Calculated properties

formula  space group  case  functional  remark  result
VGa2NaO6  C2/c  -  r2SCAN  -  electron density of states mass 2.4 m_e; effective density of conduction states at 300 K 9.3e+19 per cm³; distance to the next conduction band 0.17 eV; hole mass 22 m_e; hole density of states mass 20 m_e; effective density of valence states at 300 K 2.2e+21 per cm³
AlInEuGe2  P3m1  -  r2SCAN  doubtful  density of states within about 0.2 eV of the Fermi level 0.510 states/eV per atom
Li2IrO4  C2/m  -  r2SCAN  -  energy of formation -1.36 eV/atom
YbY2HfSe6  R3  -  HSE06  -  calculated band gap 1.67 eV
Ag2CdSiSe2S2  C2  Se vacancy  DD-RSH-CAM  -  transition level above valence band (+2/0) 0.97 eV; transition level below conduction band (+2/0) 1.18 eV
AuSr2O2Cl  R-3m  -  PBEsol  -  shear modulus (Hill average) 17.86 GPa; Young's modulus (Hill average) 48.32 GPa; elastic constant C11 86.11 GPa; elastic constant C12 47.84 GPa; elastic constant C13 35.46 GPa
Cu3Au-type Pt3Cr  -  -  r2SCAN  -  energy of formation -0.34 eV/atom
ordered CuIn0.5Ga0.5O2  P-6m2  -  r2SCAN+D3(BJ)-ATM  -  energy of formation -1.37 eV/atom
Cu8AgSe6  R-3  -  r2SCAN  -  wavelength (dip in reflectance) 610 nm; reflectance (dip in reflectance) 21 %
trilithium niobate  P2/c  O monovacancy, 4g site at (0.26, 0.14, 0.02), under growth conditions most favorable to the defect  r2SCAN with HSE06 band edges  -  formation energy with Fermi level at valence band top (charge +1) -1.89 eV
zircon (ZrSiO4)  -  N-on-O substitution  HSE06  the host may rearrange around N_O(+4)  transition level above valence band (+4/+2) 1.07 eV; transition level below conduction band (+4/+2) 5.38 eV
In3AgAu3Pd2  P-62m  neutral Ag antisite on the In site, 27-atom cell, μ_i = μ_i(pure element)  GAM  doubtful: it includes the strain energy of another functional's geometry  defect formation energy 0.48 eV
InZr5Sb2  I4/mcm  -  r2SCAN  -  states at Fermi level with spin-orbit coupling 0.56 per eV per atom
Al2Zn2Ca  I4/mmm  (1 0 1) surface plane, terminated by Ca over Al  r2SCAN  -  work function 2.65 eV
Na3GaO4  P-1  -  r2SCAN  -  volume 13.6 Å³/atom
KFr4Cl5  Immm  -  r2SCAN+rVV10  -  electron density of states mass 0.37 m_e; effective density of conduction states at 300 K 5.7e+18 per cm³; distance to the next conduction band 0.88 eV; hole mass 6.5 m_e; hole density of states mass 17 m_e; effective density of valence states at 300 K 1.7e+21 per cm³